DFT results

Compound, Space group, Functional, Result
orthorhombic NbHfB4, #71, r2SCAN meta-GGA, unit cell volume (12 atoms) 114.6 Å³
monoclinic SnSi3C2Ge2, #6, DFT (PBE), cell volume 130.0 Å³; number of formula units Z 1
cubic ZrBaO3, #221, DFT-LDA, unit-cell volume 72.04 Å³; number of atoms in the cell 5
tetragonal Ni2Nb3, #139, DFT (PBEsol), volume of the unit cell 147.8 Å³; number of atoms in the cell 10
rhombohedral SbScO3, #160, DFT (PBEsol), unit cell volume (hexagonal axes) 218.2 Å³; number of formula units Z 3
hexagonal PdHf6Se2, #189, r2SCAN meta-GGA, cell volume 174.4 Å³; number of atoms in the cell 9
tetragonal Al5PtCo4, #123, MACE-MPA-0 (machine-learned potential), unit cell volume 121.7 Å³; number of formula units Z 1; volume per atom 12.17 Å³
orthorhombic GaBaSi5, #62, DFT (PBEsol), unit-cell volume (28 atoms) 565.3 Å³; volume per atom 20.19 Å³
rhombohedral HfCs4GeCl12, #166, DFT (PBE), unit cell volume (hexagonal axes) 1797 Å³; number of formula units Z 3; volume per atom 33.28 Å³
LiCaAuPb, F-43m, r2SCAN meta-GGA, volume of the conventional unit cell 344.8 Å³; number of formula units Z 4
α-Al2SrO4, -, BEEF-vdW, cell volume V 400.4 Å³; number of formula units Z 4; volume per atom 14.30 Å³
monoclinic Al3Pt2Sr, #12, r2SCAN meta-GGA, volume of the unit cell 481.4 Å³; number of formula units Z 4
trigonal CoNb2, #164, SevenNet-0 (machine-learned potential), unit-cell volume (Z = 2) 94.71 Å³
orthorhombic Ca2SiS4, #70, DFT (PBEsol), volume of the unit cell 1323 Å³; number of atoms in the cell 56; volume per atom 23.63 Å³
tetragonal Cu3Ag2, #139, BEEF-vdW, volume of the unit cell 148.9 Å³; number of atoms in the cell 10
rhombohedral Ru2GeO, #160, DFT (PBEsol), unit cell volume (hexagonal axes) 156.5 Å³; number of formula units Z 3
orthorhombic Au2SrBaAs2, #58, r2SCAN meta-GGA, volume of the unit cell (12 atoms) 314.6 Å³
tetragonal GaHf4Si, #97, r2SCAN meta-GGA, volume of the unit cell (12 atoms) 228.9 Å³
orthorhombic ordered Hf0.25Zr0.75O2, #65, r2SCAN+D3(BJ), unit-cell volume (24 atoms) 305.0 Å³; volume per atom 12.71 Å³
monoclinic ScTaP2O12S, #9, r2SCAN meta-GGA, conventional cell volume (Z = 4) 990.1 Å³; volume per atom 14.56 Å³
orthorhombic CrCs2Br2Cl2, #64, r2SCAN+U+rVV10, unit cell volume 931.6 Å³; number of formula units Z 4; volume per atom 33.27 Å³
orthorhombic CdAu2Pt4Li, #47, PET-OMat-S (machine-learned potential), unit cell volume 130.5 Å³; number of formula units Z 1
orthorhombic Ta5B3, #63, r2SCAN meta-GGA, volume of the unit cell 416.3 Å³; number of formula units Z 4
rhombohedral NbZrHf2O8, #160, SevenNet-0 (machine-learned potential), "cell volume V (hexagonal axes, 36 atoms) 393.5 Å³; volume per atom 10.93 Å³"